First-principles data

r2SCAN+rVV10 predicts that BaCu2GeSe4 in I222 has an electric field gradient (EFG) V<sub>zz</sub> at barium nuclei of 4.47 ×10²¹ V/m², an asymmetry parameter of the electric field gradient at Ba of 0.42, an absolute value of eQV_zz/h at the barium nucleus of 25.5 MHz, a Ba NQR frequency ν<sub>NQR</sub> (highest line) of 13.1 MHz, an electric field gradient (EFG) V<sub>zz</sub> at copper nuclei of -7.99 ×10²¹ V/m² and an asymmetry parameter of the electric field gradient at Cu of 0.05. r2SCAN+rVV10 predicts that Sr<sub>8</sub>InBi<sub>5</sub> in No. 82 has an electric field gradient (EFG) V<sub>zz</sub> at indium nuclei of 2.75 ×10²¹ V/m², an asymmetry parameter of the electric field gradient at In of 0.00, an absolute value of eQV_zz/h at the indium nucleus of 51.3 MHz and an In NQR frequency ν<sub>NQR</sub> (highest line) of 8.55 MHz. r²SCAN predicts that BaCu<sub>2</sub>As<sub>4</sub> in No. 70 has an electric field gradient (EFG) V<sub>zz</sub> at barium nuclei of 8.42 ×10²¹ V/m², an asymmetry parameter of the electric field gradient at Ba of 0.03, an absolute value of eQV_zz/h at the barium nucleus of 48.0 MHz, a Ba NQR frequency ν<sub>NQR</sub> (highest line) of 24.0 MHz, an electric field gradient (EFG) V<sub>zz</sub> at copper nuclei of 1.82 ×10²¹ V/m² and an asymmetry parameter of the electric field gradient at Cu of 0.05. r²SCAN gives Na2UO2(P2O7) in Pna21 an electric field gradient (EFG) V<sub>zz</sub> at uranium nuclei of 95.8 ×10²¹ V/m² and an asymmetry parameter of the electric field gradient at U of 0.25. r²SCAN predicts that KLiBaH<sub>4</sub> in No. 63 has an electric field gradient (EFG) V<sub>zz</sub> at potassium nuclei of 0.26 ×10²¹ V/m², an asymmetry parameter of the electric field gradient at K of 0.74, an absolute value of eQV_zz/h at the potassium nucleus of 0.372 MHz, a K NQR frequency ν<sub>NQR</sub> (highest line) of 0.202 MHz, an electric field gradient (EFG) V<sub>zz</sub> at lithium nuclei of 0.118 ×10²¹ V/m² and an asymmetry parameter of the electric field gradient at Li of 0.18. r²SCAN gives SrRh<sub>2</sub>Sn in No. 194 an electric field gradient (EFG) V<sub>zz</sub> at tin nuclei of 17.7 ×10²¹ V/m² and an asymmetry parameter of the electric field gradient at Sn of 0.00. r2SCAN+U+rVV10 gives BaCu<sub>2</sub>MnBr<sub>8</sub> in No. 12 an electric field gradient (EFG) V<sub>zz</sub> at barium nuclei of 7.22 ×10²¹ V/m², an asymmetry parameter of the electric field gradient at Ba of 0.81, an absolute value of eQV_zz/h at the barium nucleus of 41.2 MHz, a Ba NQR frequency ν<sub>NQR</sub> (highest line) of 22.8 MHz, an electric field gradient (EFG) V<sub>zz</sub> at copper nuclei of -9.72 ×10²¹ V/m² and an asymmetry parameter of the electric field gradient at Cu of 0.88. r2SCAN+rVV10 predicts that VTe<sub>4</sub> in No. 124 has an electric field gradient (EFG) V<sub>zz</sub> at vanadium nuclei of -3.16 ×10²¹ V/m², an asymmetry parameter of the electric field gradient at V of 0.00, an absolute value of eQV_zz/h at the vanadium nucleus of 3.97 MHz, a V NQR frequency ν<sub>NQR</sub> (highest line) of 0.850 MHz, an electric field gradient (EFG) V<sub>zz</sub> at tellurium nuclei of 42.9 ×10²¹ V/m² and an asymmetry parameter of the electric field gradient at Te of 0.47. r2SCAN+rVV10 predicts that C<sub>12</sub>H<sub>16</sub>Cl<sub>3</sub>N<sub>8</sub>Ru in No. 15 has an electric field gradient (EFG) V<sub>zz</sub> at ruthenium nuclei of -26.8 ×10²¹ V/m², an asymmetry parameter of the electric field gradient at Ru of 0.40, an absolute value of eQV_zz/h at the ruthenium nucleus of 298 MHz and a Ru NQR frequency ν<sub>NQR</sub> (highest line) of 86.6 MHz. r²SCAN predicts that Rb3Ge2TaO8 in P-3m1 has an electric field gradient (EFG) V<sub>zz</sub> at germanium nuclei of -9.72 ×10²¹ V/m², an asymmetry parameter of the electric field gradient at Ge of 0.00, an absolute value of eQV_zz/h at the germanium nucleus of 46.1 MHz, a Ge NQR frequency ν<sub>NQR</sub> (highest line) of 7.68 MHz, an electric field gradient (EFG) V<sub>zz</sub> at tantalum nuclei of 6.49 ×10²¹ V/m² and an asymmetry parameter of the electric field gradient at Ta of 0.00. r²SCAN gives Nb2Rh2GaBi in I-42d an electric field gradient (EFG) V<sub>zz</sub> at gallium nuclei of -1.29 ×10²¹ V/m², an asymmetry parameter of the electric field gradient at Ga of 0.00, an absolute value of eQV_zz/h at the gallium nucleus of 5.33 MHz, a Ga NQR frequency ν<sub>NQR</sub> (highest line) of 2.66 MHz, an electric field gradient (EFG) V<sub>zz</sub> at bismuth nuclei of 5.17 ×10²¹ V/m² and an asymmetry parameter of the electric field gradient at Bi of 0.00. r²SCAN gives MnNi<sub>14</sub>Sb in No. 123 an electric field gradient (EFG) V<sub>zz</sub> at manganese nuclei of -1.46 ×10²¹ V/m², an asymmetry parameter of the electric field gradient at Mn of 0.00, an absolute value of eQV_zz/h at the manganese nucleus of 11.7 MHz, a Mn NQR frequency ν<sub>NQR</sub> (highest line) of 3.50 MHz, an electric field gradient (EFG) V<sub>zz</sub> at antimony nuclei of 2.28 ×10²¹ V/m² and an asymmetry parameter of the electric field gradient at Sb of 0.00. r2SCAN+rVV10 predicts that C<sub>12</sub>H<sub>14</sub>Br<sub>2</sub>N<sub>2</sub>PdS in No. 2 has an electric field gradient (EFG) V<sub>zz</sub> at sulfur nuclei of -19.4 ×10²¹ V/m², an asymmetry parameter of the electric field gradient at S of 0.57, an absolute value of eQV_zz/h at the sulfur nucleus of 32.6 MHz and a S NQR frequency ν<sub>NQR</sub> (highest line) of 17.2 MHz. r²SCAN gives Mg<sub>5</sub>In<sub>4</sub> in No. 139 an electric field gradient (EFG) V<sub>zz</sub> at indium nuclei of -2.90 ×10²¹ V/m², an asymmetry parameter of the electric field gradient at In of 0.76, an absolute value of eQV_zz/h at the indium nucleus of 54.1 MHz and an In NQR frequency ν<sub>NQR</sub> (highest line) of 8.58 MHz. r2SCAN+U+rVV10 gives K<sub>2</sub>TlCrI<sub>6</sub> in No. 148 an electric field gradient (EFG) V<sub>zz</sub> at potassium nuclei of 0.87 ×10²¹ V/m², an asymmetry parameter of the electric field gradient at K of 0.02, an absolute value of eQV_zz/h at the potassium nucleus of 1.27 MHz, a K NQR frequency ν<sub>NQR</sub> (highest line) of 0.634 MHz, an electric field gradient (EFG) V<sub>zz</sub> at thallium nuclei of 4.64 ×10²¹ V/m² and an asymmetry parameter of the electric field gradient at Tl of 0.05. r²SCAN gives Ba<sub>6</sub>RhAg<sub>2</sub>Au in No. 14 an electric field gradient (EFG) V<sub>zz</sub> at rhodium nuclei of -0.85 ×10²¹ V/m², an asymmetry parameter of the electric field gradient at Rh of 0.92, an electric field gradient (EFG) V<sub>zz</sub> at silver nuclei of 3.11 ×10²¹ V/m² and an asymmetry parameter of the electric field gradient at Ag of 0.91. r²SCAN predicts that Ti<sub>2</sub>AlN in No. 160 has an electric field gradient (EFG) V<sub>zz</sub> at aluminum nuclei of -3.88 ×10²¹ V/m², an asymmetry parameter of the electric field gradient at Al of 0.00, an absolute value of eQV_zz/h at the aluminum nucleus of 13.7 MHz, an Al NQR frequency ν<sub>NQR</sub> (highest line) of 4.12 MHz, an electric field gradient (EFG) V<sub>zz</sub> at nitrogen nuclei of 0.35 ×10²¹ V/m² and an asymmetry parameter of the electric field gradient at N of 0.00. r2SCAN+rVV10 predicts that C<sub>12</sub>H<sub>12</sub>CdCl<sub>2</sub>N<sub>2</sub>O<sub>2</sub> in No. 2 has an electric field gradient (EFG) V<sub>zz</sub> at oxygen nuclei of 15.9 ×10²¹ V/m², an asymmetry parameter of the electric field gradient at O of 0.66, an absolute value of eQV_zz/h at the oxygen nucleus of 9.85 MHz, an O NQR frequency ν<sub>NQR</sub> (highest line) of 2.76 MHz, an electric field gradient (EFG) V<sub>zz</sub> at chlorine nuclei of -7.89 ×10²¹ V/m² and an asymmetry parameter of the electric field gradient at Cl of 0.50. r2SCAN+rVV10 gives Ag2Hg2US6 (silver mercury uranium sulfide) in C2/m an electric field gradient (EFG) V<sub>zz</sub> at silver nuclei of 10.8 ×10²¹ V/m² and an asymmetry parameter of the electric field gradient at Ag of 0.00. r²SCAN gives Ca<sub>6</sub>AgIn<sub>2</sub> in No. 136 an electric field gradient (EFG) V<sub>zz</sub> at silver nuclei of -2.60 ×10²¹ V/m², an asymmetry parameter of the electric field gradient at Ag of 0.14, an electric field gradient (EFG) V<sub>zz</sub> at indium nuclei of -6.39 ×10²¹ V/m², an asymmetry parameter of the electric field gradient at In of 0.49, an absolute value of eQV_zz/h at the indium nucleus of 119 MHz and an In NQR frequency ν<sub>NQR</sub> (highest line) of 19.5 MHz. r2SCAN+U predicts that β-nickel oxalate has an electric field gradient (EFG) V<sub>zz</sub> at nickel nuclei of -7.41 ×10²¹ V/m², an asymmetry parameter of the electric field gradient at Ni of 0.62, an absolute value of eQV_zz/h at the nickel nucleus of 29.0 MHz, a Ni NQR frequency ν<sub>NQR</sub> (highest line) of 15.4 MHz, an electric field gradient (EFG) V<sub>zz</sub> at carbon nuclei of 3.92 ×10²¹ V/m² and an asymmetry parameter of the electric field gradient at C of 0.36. r²SCAN predicts that Y<sub>4</sub>As<sub>2</sub>PS in No. 10 has an electric field gradient (EFG) V<sub>zz</sub> at phosphorus nuclei of 0.58 ×10²¹ V/m², an asymmetry parameter of the electric field gradient at P of 0.97, an electric field gradient (EFG) V<sub>zz</sub> at sulfur nuclei of 0.83 ×10²¹ V/m², an asymmetry parameter of the electric field gradient at S of 0.76, an absolute value of eQV_zz/h at the sulfur nucleus of 1.39 MHz and a S NQR frequency ν<sub>NQR</sub> (highest line) of 0.761 MHz. r²SCAN predicts that CuAu4Si in P-1 has an electric field gradient (EFG) V<sub>zz</sub> at copper nuclei of 1.05 ×10²¹ V/m², an asymmetry parameter of the electric field gradient at Cu of 0.91, an absolute value of eQV_zz/h at the copper nucleus of 5.60 MHz, a Cu NQR frequency ν<sub>NQR</sub> (highest line) of 3.17 MHz, an electric field gradient (EFG) V<sub>zz</sub> at silicon nuclei of 1.54 ×10²¹ V/m² and an asymmetry parameter of the electric field gradient at Si of 0.96. r²SCAN predicts that La<sub>2</sub>Pt<sub>4</sub>CuSb<sub>3</sub> in No. 115 has an electric field gradient (EFG) V<sub>zz</sub> at lanthanum nuclei of -1.27 ×10²¹ V/m², an absolute value of eQV_zz/h at the lanthanum nucleus of 6.33 MHz, a La NQR frequency ν<sub>NQR</sub> (highest line) of 1.35 MHz, an electric field gradient (EFG) V<sub>zz</sub> at copper nuclei of 2.23 ×10²¹ V/m² and an asymmetry parameter of the electric field gradient at Cu of 0.00.